Computed values

tantalum niobium oxide glass (Ta0.94Nb0.06O2.5) by r2SCAN+rVV10 (remark: a learned potential made the glass) → mass density 7.195 g/cm³, tensile modulus 96.316 GPa, average cation coordination number 5.708, avg. bond length 1.964 Å, ΔE_f -3.013 eV/atom
MgIn4Sn4 (I4/mmm) by r²SCAN (remark: elastically unstable) → ρ 6.76 g/cm³